According to r²SCAN, CsK2Yb(PO4)2 (P-3m1) has an in-plane electron effective mass m*ab of 19 m_0. At the r²SCAN+rVV10 level, C8H18N2O4 (C2/m) shows an electron effective mass me* at 5° from c of 1.2 m_0, a me*[010] of 3.2 m_0 and a me* (5° from a*) of 16 m_0. According to r²SCAN, Li3InH6 (P2_1/c) has an electron effective mass me* at 7° from c of 0.26 m_0, a me*[010] of 2.2 m_0 and a me* (7° from a*) of 2.5 m_0. According to r²SCAN, KCa2Ta3O10 (P4/mmm) has an in-plane electron effective mass m*ab of 0.30 m_0. According to r²SCAN, SrGaAtO6 (P-31c) has an in-plane electron effective mass m*ab of 0.60 m_0 and an electron effective mass along c of 1.1 m_0. According to r²SCAN, K2ZrWN4 (I-4) has an in-plane electron effective mass m*ab of 0.77 m_0 and an electron effective mass along c of 1.9 m_0. According to r²SCAN, LiNp2MoO8 (Cmmm) has an electron effective mass me* along the a direction of 1.1 m_0, an electron effective mass along c of 1.4 m_0 and a me*[010] of 2.6 m_0. According to r²SCAN+U, KAgNi2F6 (P4/mmm) has an in-plane electron effective mass m*ab of 0.58 m_0 and an electron effective mass along c of 0.88 m_0. At the r²SCAN level, Cs2TlIn3F12 (R-3m) shows an in-plane electron effective mass m*ab of 1.0 m_0 and an electron effective mass along c of 16 m_0. At the r²SCAN level, LiSr2InB4O10 (P2_1/c) shows a me* (9° from a*) of 0.53 m_0, a me*[010] of 0.54 m_0 and an electron effective mass me* at 9° from c of 0.70 m_0. At the r²SCAN level, GdYScSbO7 (Imma) shows an electron effective mass along c of 0.56 m_0, an electron effective mass me* along the a direction of 0.62 m_0 and a me*[010] of 0.65 m_0. At the r²SCAN+rVV10 level, Cs3NdPm2Te6 (C2/m) shows a me*[010] of 0.41 m_0, an electron effective mass me* along the a direction of 0.41 m_0 and an out-of-plane (⊥ ab) electron effective mass m* of 0.64 m_0. At the r²SCAN+rVV10 level, NaGaI2 (P4/mmm) shows an in-plane electron effective mass m*ab of 0.21 m_0 and an electron effective mass along c of 0.85 m_0. At the r²SCAN level, NaTl(BF4)2 (P-3) shows an in-plane electron effective mass m*ab of 0.95 m_0 and an electron effective mass along c of 0.89 m_0. According to r²SCAN+rVV10, ThI2Br2 (C2/m) has an electron effective mass me* at 10° from c of 2.9 m_0, a me*[010] of 5.0 m_0 and a me* (10° from a*) of 14 m_0. According to r²SCAN+rVV10, RbAs2S4 (P-1) has an effective electron mass along a direction 12° from [010] of 0.38 m_0, an electron effective mass me* at 27° to [111] of 2.0 m_0 and an electron effective mass me* at 3° to [10−1] of 3.1 m_0.